DFT results

[DFT-r2SCAN] NdNi2Sn2 in I4/mmm: unit cell volume (10 atoms) = 202.0 Å³, volume per atom = 20.20 Å³
[DFT-HSE06] Ir3Co in Pm-3m (remark: doubtful: a missing or small moment may come from starting with too little spin, or none): unit cell volume = 52.48 Å³, number of atoms in the cell = 4